First-principles data

Task: estimate the r²SCAN result for tetragonal intermetallic Th₆Ni₅Bi₈ [I4̄, No. 82].
Answer: net magnetization 0.00 μB per atom